r2SCAN+U run on Cu2VO3(PO4) (space group Cm) finished: electrons per atom (filled shells, O 2p) = 5.0, band centre from the valence band top (filled shells, O 2p) = -2.84 eV
r²SCAN run on Sc2IrGa8 (space group P4/mmm) finished: electrons per atom (filled shells, Sc 3d) = 2.1, band centre from the Fermi level (filled shells, Sc 3d) = -2.39 eV, electrons per atom (filled shells, Ir 5d) = 8.1, band centre from the Fermi level (filled shells, Ir 5d) = -3.59 eV, electrons per atom (filled shells, Ga 4s) = 1.1, band centre from the Fermi level (filled shells, Ga 4s) = -6.77 eV
r2SCAN+rVV10 run on bis(thiourea) cadmium thiocyanate (space group P-1) finished: electrons per atom (filled shells, Cd 4d) = 10, band centre from the valence band top (filled shells, Cd 4d) = -7.16 eV, electrons per atom (filled shells, C 2p) = 2.0, band centre from the valence band top (filled shells, C 2p) = -4.72 eV, electrons per atom (filled shells, N 2p) = 4.0, band centre from the valence band top (filled shells, N 2p) = -4.99 eV
r2SCAN+rVV10 run on Mn2TaTe3 (space group P2_1/m) finished: electrons per atom (filled shells, Te 5p) = 4.4, band centre from the Fermi level (filled shells, Te 5p) = -3.55 eV
r2SCAN+rVV10 run on CsK2LaCl6 (space group R3) finished: electrons per atom (filled shells, Cs 5p) = 6.0, band centre from the valence band top (filled shells, Cs 5p) = -5.66 eV, electrons per atom (filled shells, K 3p) = 6.0, band centre from the valence band top (filled shells, K 3p) = -10.80 eV, electrons per atom (filled shells, La 5d) = 1.5, electrons per atom (filled shells, La 4f) = 0.2
r²SCAN run on Zr2Rh5Sn (space group Pbam) finished: electrons per atom (filled shells, Sn 5p) = 2.8, band centre from the Fermi level (filled shells, Sn 5p) = -3.87 eV
r²SCAN run on FeRhIrGa (space group F-43m) finished: electrons per atom (filled shells, Fe 3d) = 6.4, band centre from the Fermi level (filled shells, Fe 3d) = -4.38 eV, electrons per atom (filled shells, Rh 4d) = 8.4, band centre from the Fermi level (filled shells, Rh 4d) = -3.44 eV, electrons per atom (filled shells, Ir 5d) = 8.1, band centre from the Fermi level (filled shells, Ir 5d) = -3.68 eV
r²SCAN run on ordered Hf0.5Ti0.5Ta7 (space group Cmmm) finished: electrons per atom (filled shells, Hf 5d) = 3.2, band centre from the Fermi level (filled shells, Hf 5d) = -1.68 eV, electrons per atom (filled shells, Ti 3d) = 2.8, band centre from the Fermi level (filled shells, Ti 3d) = -1.17 eV, electrons per atom (filled shells, Ta 5d) = 4.0, band centre from the Fermi level (filled shells, Ta 5d) = -1.67 eV
r²SCAN run on BaPt2Ge2 (space group I4/mmm) finished: electrons per atom (filled shells, Ba 5p) = 6.0, band centre from the Fermi level (filled shells, Ba 5p) = -13.16 eV, electrons per atom (filled shells, Pt 5d) = 9.0, band centre from the Fermi level (filled shells, Pt 5d) = -3.45 eV, electrons per atom (filled shells, Ge 4s) = 1.6, band centre from the Fermi level (filled shells, Ge 4s) = -8.62 eV
r2SCAN+rVV10 run on Sr12As6N (space group R-3) finished: electrons per atom (filled shells, As 4s) = 1.8, band centre from the Fermi level (filled shells, As 4s) = -10.38 eV, electrons per atom (filled shells, As 4p) = 4.9, band centre from the Fermi level (filled shells, As 4p) = -2.32 eV, electrons per atom (filled shells, N 2p) = 4.9, band centre from the Fermi level (filled shells, N 2p) = -2.32 eV
r²SCAN run on CaHfAu4 (space group P4/mmm) finished: electrons per atom (filled shells, Hf 5d) = 3.1, band centre from the Fermi level (filled shells, Hf 5d) = -3.27 eV, electrons per atom (filled shells, Au 5d) = 9.7, band centre from the Fermi level (filled shells, Au 5d) = -4.82 eV
r²SCAN run on Ca3Ag4In (space group P4/mmm) finished: electrons per atom (filled shells, Ag 4d) = 9.9, band centre from the Fermi level (filled shells, Ag 4d) = -5.06 eV, electrons per atom (filled shells, In 5s) = 1.6, band centre from the Fermi level (filled shells, In 5s) = -5.34 eV, electrons per atom (filled shells, In 5p) = 3.0, band centre from the Fermi level (filled shells, In 5p) = -2.30 eV
r²SCAN run on Sr2InTaO6 (space group C2/m) finished: electrons per atom (filled shells, In 5s) = 0.5, band centre from the valence band top (filled shells, In 5s) = -5.19 eV, electrons per atom (filled shells, In 5p) = 0.7, band centre from the valence band top (filled shells, In 5p) = -3.19 eV, electrons per atom (filled shells, Ta 5d) = 2.4, band centre from the valence band top (filled shells, Ta 5d) = -3.22 eV
r2SCAN+rVV10 run on CsGdZnPo3 (space group Cmcm) finished: electrons per atom (filled shells, Cs 5p) = 6.0, band centre from the valence band top (filled shells, Cs 5p) = -8.93 eV, electrons per atom (filled shells, Gd 5d) = 1.9, band centre from the valence band top (filled shells, Gd 5d) = -2.51 eV, electrons per atom (filled shells, Gd 4f) = 7.1, band centre from the valence band top (filled shells, Gd 4f) = -5.47 eV
r²SCAN run on Ag2ZnIn (space group P4mm) finished: electrons per atom (filled shells, In 5p) = 2.6, band centre from the Fermi level (filled shells, In 5p) = -3.54 eV
r2SCAN+rVV10 run on Sn4BiSb2 (space group R-3m) finished: electrons per atom (filled shells, Bi 6p) = 3.3, band centre from the Fermi level (filled shells, Bi 6p) = -2.75 eV, electrons per atom (filled shells, Sb 5s) = 1.6, band centre from the Fermi level (filled shells, Sb 5s) = -9.27 eV, electrons per atom (filled shells, Sb 5p) = 3.4, band centre from the Fermi level (filled shells, Sb 5p) = -3.01 eV